First-principles data

Calculations on trigonal Hf6ON (P-31c, No. 163) with r2SCAN meta-GGA yield a mean Bader charge (Hf) of 0.59 e, a mean Bader charge (O) of -1.52 e and a mean Bader charge (N) of -2.00 e.
Calculations on hexagonal EuAgBi (P63/mmc, No. 194) with r²SCAN+rVV10 yield an interband ε2 (3 eV) of 14 and an interband ε2 (5 eV) of 6.9.